First-principles data

| Compound | Symmetry | Case | Method | Result | expt. |
|---|---|---|---|---|---|
| C15 NbCr2 | Fd-3m | - | r²SCAN | energy above hull 151 meV/atom; cohesive energy 4.32 eV/atom; states at Fermi level 0.99 per eV per atom; unenhanced Sommerfeld coefficient 6.99 mJ/(mol K²); density 7.92 g/cm³ | density 7.7 g/cm³ (C15, 298 K) |
| RuCoAl2 | P4/mmm | in the FeCoAl2 lattice | PBEsol+DMFT | electronic heat capacity coefficient γ 3.924 mJ/(mol K²) | - |
| Y3Co2Ag | P4/mmm | - | r²SCAN | energy above hull 0.0 meV/atom; cohesive energy 4.30 eV/atom; states at Fermi level 0.48 per eV per atom; unenhanced Sommerfeld coefficient 6.72 mJ/(mol K²); density 6.50 g/cm³ | - |
| Co7Ni3 | Amm2 | - | r²SCAN | energy above hull 22 meV/atom; cohesive energy 4.70 eV/atom; states at Fermi level 0.74 per eV per atom; unenhanced Sommerfeld coefficient 17.5 mJ/(mol K²); density 9.15 g/cm³ | - |